Formula	Space group	Functional	Unit cell volume [Å³]	Number of atoms in the cell
Sn2BAs	Cmcm	r²SCAN	330.1	16